We ran HSE06 on Mn2FeF6 in P4_2/mnm, no. 136 and found that its magnitude of the largest Mn magnetic moment within atomic spheres is 4.25 μ_B and its magnitude of the largest Fe magnetic moment within atomic spheres is 3.48 μ_B. When Re(0001) on an anatase-type TiO2(001) substrate is calculated with r²SCAN+rVV10 (remark: this method failed a lab check: a work of adhesion's change between two substrates), the W_sep is 1.71 J m-2, the work of adhesion (capped at twice the metal surface energy) is 1.71 J m-2 and the wetting angle θ is 118 deg. When Zn2GeSiN4 in P2_1, no. 4 is calculated with r2SCAN, the mean onsite force constant of the zinc atoms is 165 N/m, the mean onsite force constant of the germanium atoms is 468 N/m, the mean onsite force constant of the silicon atoms is 531 N/m and the mean onsite force constant of the nitrogen atoms is 345 N/m. When interstitial N (N_i) in Zn2TaN3 in Cmc2_1, no. 36 is calculated with HSE06, the charge-state transition level (1+/2+) referenced to the VBM is 0.35 eV, the charge-state transition level (1+/2+) under the CBM is 3.15 eV, the charge-state transition level (0/1+) referenced to the VBM is 1.36 eV, the donor ionization energy (0/1+) is 2.14 eV, the acceptor ionization energy (1−/0) is 2.27 eV and the charge-state transition level (1−/0) under the CBM is 1.23 eV. When Ti3SnO8 in Immm, no. 71 is calculated with r²SCAN+rVV10, the shear modulus μ is 110 GPa and the modulus of elasticity is 284 GPa. When Sr8Co3Ru in Pm-3m (on the lattice of Sr8RuIr3) is calculated with PBEsol, the lowest zone-centre optic mode frequency (negative when imaginary) is -45.24 cm⁻¹. When Ca2Pd6As3 in P-62m, no. 189 is calculated with r2SCAN, the shear modulus μ is 34.9 GPa, the modulus of elasticity is 94.5 GPa, the Poisson ratio is 0.35, the volumetric mass density is 7.70 g/cm3, the modulus of hydrostatic compression is 107 GPa and the universal elastic anisotropy (A_U) is 0.08. When HfVGa in Imma is calculated with r2SCAN (remark: metallic, and in good metals electrons carry most of the heat), the electronic heat conductivity λ_e at 300 K by the Wiedemann–Franz–Lorenz law is 9.2 W/(m K), the Pugh's ratio B/G is 1.53, the compressional wave velocity is 4.84 km/s, the S-wave velocity V_S is 2.86 km/s, the average speed of sound is 3.16 km/s, the Debye temperature is 367 K and the minimum lattice thermal conductivity is 0.89 W/(m K). We ran r2SCAN on CaMg2In2 in I4/mmm, no. 139 and found that its lightness (L*) is 81, its CIE 1976 a* coordinate is 9, its colour coordinate b* is 5 and its C* is 10. When Hf3Te2 in I4/mmm, no. 139 is calculated with r²SCAN+D4, the shear modulus μ is 34 GPa and the modulus of elasticity is 83 GPa. When Rb3MnSc3Te8 in R-3m is calculated with r²SCAN+rVV10, the minimum manganese–tellurium bond distance d_min is 2.84 angstrom, the minimum scandium–tellurium bond distance d_min is 2.92 angstrom and the minimum rubidium–tellurium bond distance d_min is 3.58 angstrom. When NbWV2Si4 in Pmm2 is calculated with PBEsol, the lowest zone-centre optic mode frequency (negative when imaginary) is 73.89 cm⁻¹.